First-principles data

PBEsol run on LaYNb2O8 [C2, No. 5] finished: computed largest spacing between adjacent energy levels near the Fermi level = 3.696 eV, computed ε(lowest unoccupied) − ε(highest occupied) = 3.696 eV
HSE06 run on ordered Sn0.5Ge0.5Si2N4 [Pm, No. 6] finished: computed largest spacing between adjacent energy levels near the Fermi level = 4.253 eV, computed ε(lowest unoccupied) − ε(highest occupied) = 4.253 eV